{"formula": "GeSi5", "sg": "C2/m", "xc": "PBEsol", "unit cell volume [Å³]": 493.2, "number of atoms in the cell": 24}